r2SCAN run on MoPt3Si4 (No. 62) finished: elastic constant (C11) = 353 GPa, elastic constant (C12) = 145 GPa, elastic constant (C13) = 109 GPa, elastic constant (C22) = 304 GPa, elastic constant (C23) = 163 GPa, elastic constant (C33) = 348 GPa
r2SCAN with HSE06 band edges run on o-MgB12C2, V(C) defect (remark: further charges may be stable) finished: transition level above valence band (+1/0) = 0.89 eV, transition level below conduction band (+1/0) = 2.05 eV, transition level above valence band (0/-1) = 1.65 eV, transition level below conduction band (0/-1) = 1.29 eV, transition level above valence band (-1/-2) = 2.35 eV, transition level below conduction band (-1/-2) = 0.59 eV
PET-OMAD-S (machine-learned potential) run on Nb3W2Mo2 (R-3m) finished: energy of formation = -0.1 eV per atom
r2SCAN run on Pd3Pt4Al (No. 139) finished: site moments (Pt) = 0.08 μB
r2SCAN run on Sc2PCl2 (No. 164) finished: shear modulus = 17 GPa, Young's modulus = 43 GPa
MACE-MPA-0 (machine-learned potential) run on Rh2ZnAl (No. 225), -1% axial strain in the [001] direction finished: lowest optical phonon at the zone centre (negative if imaginary) = 185.3 cm⁻¹
vdW-DF3-opt2 run on HfTaSe4 (No. 12) finished: net moment = 0.0 μB per atom
r2SCAN run on Rb2AgLuF6 (No. 87) finished: energy above hull = 24 meV/atom, cohesive energy = 4.58 eV/atom, density = 5.22 g/cm³
HSE06 run on trigonal LiNbO3, +1% equibiaxial strain in (0001) finished: computed band gap = 5.0 eV [experiment: unstrained LiNbO3 (R3c): band gap 4.0 eV (approximate value)]
r2SCAN+rVV10 run on K2Ge3Te5 (No. 12) finished: energy above hull = 45 meV/atom, cohesive energy = 3.09 eV/atom, density = 4.67 g/cm³, formation energy with spin-orbit coupling = -0.434 eV/atom
r2SCAN+rVV10 run on SrCd2ZnSe4 (No. 82) finished: bulk modulus = 49 GPa
r2SCAN+rVV10 run on Cu3VSe4(100)/BeSe(100) interface finished: shortest distance across = 2.27 Å
PBEsol run on HfNiAl5 (P4/mmm) finished: density of states within about 0.2 eV of the Fermi level = 0.356 states/eV per atom, shear modulus (Hill average) = 65.39 GPa, Young's modulus (Hill average) = 165.2 GPa, elastic constant C11 = 227.4 GPa, elastic constant C12 = 38.88 GPa, elastic constant C13 = 76.22 GPa
r2SCAN run on AgZnGa4 (P2/c) finished: electrons per atom (filled shells, Ga 4p) = 2.2, band centre from the Fermi level (filled shells, Ga 4p) = -4.03 eV
r2SCAN run on Cs2NbBr4I2 (No. 139), lattice fixed to that of Rb2NbBr4I2 finished: density of states within about 0.2 eV of the Fermi level = 1.070 states/eV per atom
rVV10 run on CoPdNi4 (No. 10) finished: density of states within about 0.4 eV of the Fermi level = 1.415 states/eV per atom, spin polarisation near the Fermi level = -68.70 %, largest spin moment on one atom = 1.812 μB
r2SCAN run on MgNi5B2 (No. 71) finished: quadrupole coupling size (B) = 0.487 MHz, highest NQR line (B) = 0.267 MHz
r2SCAN+rVV10 run on Pd3Sn(100)/Na3PaF8(001) interface finished: shortest distance across = 2.89 Å, interface dipole = 1.94 eV
r2SCAN+rVV10 run on Y6AlSe4 (No. 63) finished: energy of formation = -1.6 eV per atom
HSE06 run on RbYS2 (No. 166), F(S) defect finished: transition level above valence band (+1/0) = 3.20 eV, transition level below conduction band (+1/0) = 0.07 eV
r2SCAN+rVV10 run on C10H9BrRu (No. 11) finished: mean electron mass = 2.20 electron masses
r2SCAN run on La3Cu2Zn9 (No. 71) finished: elastic constant (C11) = 135 GPa, elastic constant (C12) = 59.6 GPa, elastic constant (C13) = 38.9 GPa, elastic constant (C22) = 107 GPa, elastic constant (C23) = 60.5 GPa, elastic constant (C33) = 112 GPa
PBEsol run on Zr3N2 (No. 166) finished: density = 7.06 g/cm³, energy above competing phases = 42 meV/atom, states at Fermi level = 0.60 per eV per atom
r2SCAN run on YNi6Al6 (No. 71) finished: shear modulus = 88.7 GPa, Young's modulus = 223 GPa, Poisson ratio = 0.26, density = 5.77 g/cm³, hydrostatic bulk modulus = 152 GPa, universal anisotropy index = 0.47